{"compound": "Y2Ni4AuGe3", "space_group": "P-4m2", "method": "r2SCAN", "field gradient Vzz (Y) [×10²¹ V/m²]": 1.67, "field gradient's asymmetry (Y)": 0.68}